Simulation summary

compound, symmetry, method, result
Nb3Mn2Pd, P4/mmm, optB86b-vdW, unit-cell volume 90.06 Å³; number of atoms in the cell 6
Pd2InGe, No. 31, PET-OMAD-S (machine-learned potential), volume of the conventional unit cell 136.7 Å³; number of formula units Z 2
ordered Sr0.25Ca0.75Mg2, No. 156, PET-MAD-S 1.6 (machine-learned potential), unit cell volume 354.2 Å³; number of atoms in the cell 12; volume per atom 29.51 Å³
LaCoGe2, No. 63, r2SCAN meta-GGA, unit-cell volume 306.5 Å³; number of formula units Z 4; volume per atom 19.16 Å³
KSrIrTaO6, No. 216, r2SCAN meta-GGA, unit-cell volume 497.6 Å³; number of formula units Z 4
Y2Ni12Si7, No. 174, r2SCAN meta-GGA, cell volume V 264.4 Å³; number of atoms in the cell 21; volume per atom 12.59 Å³
Hf4Ag3AuCu16, No. 215, r2SCAN meta-GGA, volume of the conventional unit cell 328.0 Å³; number of atoms in the cell 24
SiSn, P3m1, DFT-LDA, unit cell volume 206.5 Å³; number of atoms in the cell 8